DFT results

Na2CaO2 (space group Pbcn); r2SCAN meta-GGA; volume of the conventional unit cell (20 atoms): 303.4 Å³
orthorhombic CdCrGe (space group Pnma); DFT (PBE); volume of the conventional unit cell: 219.8 Å³; number of atoms in the cell: 12; volume per atom: 18.32 Å³
orthorhombic Sr<sub>2</sub>Pt<sub>3</sub> (space group Cmce); r2SCAN meta-GGA; volume of the conventional unit cell: 463.6 Å³; number of atoms in the cell: 20
Mn2CoGaN (space group P4/mmm); DFT (PBE); volume of the conventional unit cell: 53.64 Å³; number of atoms in the cell: 5; volume per atom: 10.73 Å³
monoclinic Li<sub>2</sub>YSbSe<sub>4</sub> (space group P2/m); DFT-LDA; volume of the conventional unit cell: 173.1 Å³; number of atoms in the cell: 8
tetragonal CrPdPt<sub>6</sub> (space group P4/mmm); r2SCAN meta-GGA; volume of the conventional unit cell (8 atoms): 119.8 Å³; volume per atom: 14.98 Å³
NaScBi (space group I4/mmm); r²SCAN+rVV10; volume of the conventional unit cell: 343.6 Å³; number of formula units Z: 4; volume per atom: 28.63 Å³
cubic cesium lead chloride; DFT (PBEsol); volume of the conventional unit cell: 176.0 Å³; number of formula units Z: 1
trigonal Cd<sub>2</sub>MnTe<sub>3</sub> (space group P3m1); r2SCAN meta-GGA; volume of the conventional unit cell: 203.9 Å³; number of formula units Z: 1
In3AlN2As2 (space group P3m1); MS0; volume of the conventional unit cell: 160.0 Å³; number of atoms in the cell: 8; volume per atom: 20.00 Å³
tetragonal WAl<sub>3</sub> (space group I4/mmm); r2SCAN meta-GGA; volume of the conventional unit cell: 119.4 Å³; number of formula units Z: 2; volume per atom: 14.92 Å³
tetragonal Sr<sub>2</sub>ScPd<sub>4</sub>Sn<sub>3</sub> (space group P-4m2); r2SCAN meta-GGA; volume of the conventional unit cell (Z = 1): 231.7 Å³
trigonal Ni<sub>2</sub>CoInBi (space group P3m1); DFT (PBEsol); volume of the conventional unit cell: 85.40 Å³; number of formula units Z: 1; volume per atom: 17.08 Å³
orthorhombic SrAu<sub>2</sub>SiSe<sub>4</sub> (space group I222); PET-OMat-S (machine-learned potential); volume of the conventional unit cell: 441.5 Å³; number of atoms in the cell: 16
cubic niobium carbide (space group Pm-3m); SevenNet-0 (machine-learned potential); volume of the conventional unit cell (6 atoms): 82.93 Å³
trigonal ZrMn<sub>2</sub>S<sub>6</sub> (space group P-3m1); rVV10; volume of the conventional unit cell: 177.4 Å³; number of atoms in the cell: 9; volume per atom: 19.71 Å³
orthorhombic Pr<sub>2</sub>Mn<sub>3</sub>C<sub>6</sub> (space group Cmmm); DFT (PBE); volume of the conventional unit cell: 239.8 Å³; number of atoms in the cell: 22
hexagonal BiPd<sub>2</sub>Te<sub>2</sub> (space group P6<sub>3</sub>/mmc); rev-vdW-DF2; volume of the conventional unit cell: 241.2 Å³; number of atoms in the cell: 10
ilmenite zinc metastannate; PET-OMat-S (machine-learned potential); volume of the conventional unit cell (hexagonal axes, Z = 6): 357.8 Å³; volume per atom: 11.93 Å³
monoclinic Nb<sub>6</sub>TeSe<sub>2</sub> (space group C2/m); r²SCAN+rVV10; volume of the conventional unit cell: 725.0 Å³; number of formula units Z: 4
orthorhombic HfSnSe<sub>4</sub> (space group Imma); DFT (PBE); volume of the conventional unit cell: 659.0 Å³; number of formula units Z: 4
B2 MgLa (space group Pm-3m); HISS; volume of the conventional unit cell: 64.09 Å³; number of atoms in the cell: 2
monoclinic Cu<sub>2</sub>MgSnSSe<sub>3</sub> (space group Cm); HSE06 hybrid DFT; volume of the conventional unit cell (16 atoms): 374.3 Å³
SnGe2Se3 (space group Cm); DFT (PBE); volume of the conventional unit cell: 306.9 Å³; number of formula units Z: 2